Q: What does PBEsol give for ordered Sc0.5Al0.5N [P-6m2]?
A: The conventional cell volume (4 atoms) is 46.40 Å³.